According to r2SCAN meta-GGA, Ti4SiC2As (space group P-6m2) has a compression modulus of 175 GPa.

At the r2SCAN meta-GGA level, Heusler Pd2HfSn (space group Fm-3m) (remark: elastically unstable) shows an elastic tensor component C11 of 157 GPa, an elastic tensor component C12 of 167 GPa and an elastic tensor component C44 of 72.4 GPa.

At the r²SCAN+rVV10 level, the 119Sn Mössbauer spectrum of PtSnO4 (space group C2/m) shows a Sn Mössbauer isomer shift with respect to CaSnO3 or SnO2 of 0.57 mm/s, an electric quadrupole splitting at the tin nucleus of -1.37 mm/s, a Vzz at the Sn nucleus of 16.4 ×10²¹ V/m² and a ηQ(Sn) of 0.17.

According to r2SCAN meta-GGA, tetragonal Sc5Se4 (space group I4/m) has a shear elastic modulus of 25.6 GPa, a Young's modulus (Y) of 67.7 GPa, a Poisson's ratio of 0.32, a crystal density of 4.29 g/cm^3, a bulk modulus under hydrostatic loading of 62.7 GPa and a universal elastic anisotropy (AU) of 0.96.

At the r2SCAN meta-GGA level, orthorhombic Ba2GaSn2 (space group Amm2) shows a L* of 70, a CIE 1976 a* coordinate of 6, a CIE b* of 1 and a C* (CIELAB color) of 6.

When WO3 (P21/c) is measured, the electron mass is 0.9 m_e (298 K, approximate value). At the r2SCAN meta-GGA level, tetragonal tungsten trioxide (WO3) (space group P-421m) shows an effective mass of electrons of 0.40 m0.

According to AMSET without the carriers' screening of phonons (r²SCAN's bands fitted to HSE06's, with spin-orbit coupling), cubic La3Cu3Bi4 (space group I-43d) (temperature: 900, bands: hse06, carriers: holes, doping: 19) has a S (AMSET, p = 10¹⁹ cm⁻³, T = 900 K) of -1 μV K⁻¹, a p-type PF_max (AMSET, 900 K) of 91.4 μW/(cm K²), a maximum p-type power factor along the best axis at 900 K from AMSET of 91.4 μW/(cm K²), an AMSET peak σS² along the most favorable axis divided by σS² along the least favorable axis at equal p-type doping and 900 K of 1.0 and a p-type zT_max at 900 K for an assumed κ_lat of 1.68.

At the r2SCAN meta-GGA level, monoclinic GaRuO4 (space group P21/c) shows a highest lattice vibrational frequency of 780 cm⁻¹, an average phonon frequency of 393 cm⁻¹, an equivalent Debye temperature for the first phonon frequency moment of 754 K, a max. phononic bandgap width of 0 cm⁻¹, a vibrational zero-point energy of 73.1 meV atom⁻¹ and a gravimetric heat capacity at constant volume (298 K) of 0.467 kJ/(kg K).